First-principles data

* WMoRh2 (I4/mmm): PBEsol average volume per atom 14.3 Å3/atom
* GaRh3O6 (P2/m): r2SCAN average volume per atom 10.8 Å3/atom
* Sc3HfZr2Ni6 (C2/m), (001) in-plane biaxial strain of +1%: HSE06 average volume per atom 16.1 Å3/atom
* palladium(II) metaarsenate (PdAs2O6) (P-31m), (10-10) in-plane biaxial strain of -1%: r2SCAN average volume per atom 10.4 Å3/atom